Computed values

Calculations on ZrTi₂GeO₈ (space group #47) with r2SCAN+SOC yield a volume of the conventional unit cell (Z = 1) of 129.8 Å³. Calculations on AgLi₂Sb (space group #225) with PBEsol yield a cell volume V (16 atoms) of 270.8 Å³.